Calculated properties

Q: What does DFT-r2SCAN give for Ti6Si2P (space group P-62m)?
A: The states at the Fermi level is 0.34 per eV per atom.

Q: What does DFT-r2SCAN give for monoclinic Fe₄NiRh (space group C2/m, #12)?
A: The states at the Fermi level is 0.80 per eV per atom.

Q: What does DFT-r2SCAN give for orthorhombic YMgGe (space group Pnma, #62)?
A: The states at the Fermi level is 0.45 per eV per atom.

Task: estimate the r2SCAN+U+rVV10 result for triclinic NaPbCu₂Cl₆ (space group P1, #1).
Answer: states at the Fermi level 0.13 per eV per atom